Zr3VSe6 (space group R-3) by r2SCAN -> maximum local spin magnetic moment μ_spin within a sphere 2.25 μ_B
MgIrO4 (space group Pnc2) by r2SCAN -> maximum local spin magnetic moment μ_spin within a sphere 0.76 μ_B, energy difference E_non-AM − EAM between the most stable non-altermagnetic and altermagnetic orders -33 meV per magnetic atom
Ba2Cu3ScO6 (space group P4/mmm) by r2SCAN+U -> maximum local spin magnetic moment μ_spin within a sphere 0.58 μ_B
K2Cu3(SeO3)4 (space group P-1) by r2SCAN+U -> maximum local spin magnetic moment μ_spin within a sphere 0.73 μ_B
NiTiAsO6 (space group P-31c) by r2SCAN+U -> maximum local spin magnetic moment μ_spin within a sphere 1.77 μ_B
CrVSe5 (space group P21/m) by r2SCAN+rVV10 -> maximum local spin magnetic moment μ_spin within a sphere 2.69 μ_B
Sr2BiAmO6 (space group P21/c) by r2SCAN -> maximum local spin magnetic moment μ_spin within a sphere 4.15 μ_B, energy difference E_non-AM − EAM between the most stable non-altermagnetic and altermagnetic orders -19 meV per magnetic atom
Ag2AuV3S6 (space group P-62m) by r2SCAN -> maximum local spin magnetic moment μ_spin within a sphere 0.78 μ_B